DFT results

HSE06 run on monoclinic TiSi5N8 [Pm] finished: total spin moment per formula unit = 0.00 μB
r2SCAN run on rhombohedral AlFe3Y2 [R-3m] finished: net magnetic moment = 0.00 μB/formula unit
r2SCAN run on trigonal Al2Fe3Si [P-3m1] (remark: the magnetic order is undecided) finished: total magnetic moment per formula unit = 0.00 μB
r2SCAN+rVV10 run on orthorhombic Co3Cs2S4 [Ibam] finished: total magnetic moment = 0.00 μB per formula unit